First-principles data

PBEsol run on tetragonal Al2BP3 (space group I-4m2) finished: cell volume (Z = 2) = 206.9 Å³, volume per atom = 17.24 Å³
PBEsol run on monoclinic Ba2CaLa3Ge3Sn3 (space group C2) finished: cell volume = 722.1 Å³, number of atoms in the cell = 24, volume per atom = 30.09 Å³
r2SCAN run on hexagonal Ir3Rh3V2 (space group P-6m2) finished: cell volume (Z = 1) = 108.7 Å³
TPSS run on InScN2 (space group Pmc21) finished: cell volume = 121.9 Å³, number of atoms in the cell = 8